Computed values

fcc potassium by PBEsol (remark: doubtful) => average nearest-neighbor distance 4.648 angstrom, cell parameter a 6.574 angstrom, closest interatomic contact involving potassium 4.648 angstrom
NiBe5C (space group P4/mmm) by PBE => density ρ 3.54 g/cc, energy relative to competing phases 82 meV per atom, cohesive energy of the solid 4.66 eV/atom, DOS at E_F 0.10 per eV per atom
C15 Al2Ca by PBEsol => ω_ln 24.0 meV, λ⟨ω²⟩ 220 meV²
Zr4HfCN4 (space group C2/m), V_N^{0} center (next to 3 Hf and 3 Zr), 30-atom cell by LDA => DOS within ~0.4 eV of E_F 0.300 states/eV per atom